Simulation summary

When BaLa2BeO5 (space group I4/mcm) is calculated with DFT (PBEsol), the enthalpy of formation is -3.15 eV atom⁻¹.

We ran r2SCAN meta-GGA on HfLuO3F (space group No. 2) and found that its enthalpy of formation is -3.93 eV atom⁻¹.

When BaCr2Se2 (space group I4/mmm) is calculated with r2SCAN meta-GGA, the enthalpy of formation is -1.06 eV atom⁻¹.

When RuTaCN (space group No. 156) is calculated with DFT (PBEsol), the enthalpy of formation is -0.20 eV atom⁻¹.

When Li2NiO2F (space group Immm) is calculated with r2SCAN+U, the enthalpy of formation is -2.00 eV atom⁻¹.

When Co5Ti4Si4 (space group No. 215) is calculated with r2SCAN meta-GGA, the enthalpy of formation is -0.62 eV atom⁻¹.

When Ag2La (space group No. 74) is calculated with DFT (PBE), the enthalpy of formation is -0.31 eV atom⁻¹.

When Cd2YCa2 (space group No. 127) is calculated with r2SCAN meta-GGA, the enthalpy of formation is -0.22 eV atom⁻¹.

We ran DFT (PBEsol) on Ru2YbSi2 (space group No. 139) and found that its enthalpy of formation is -0.80 eV atom⁻¹.

When Be3CuMo2 (space group No. 166) is calculated with r2SCAN meta-GGA, the enthalpy of formation is -0.22 eV atom⁻¹.

We ran DFT (PBE) on Al2PAs (space group P-4m2) and found that its enthalpy of formation is -0.55 eV atom⁻¹.

We ran r2SCAN meta-GGA on Co12GdB6 (space group No. 166) and found that its enthalpy of formation is -0.24 eV atom⁻¹.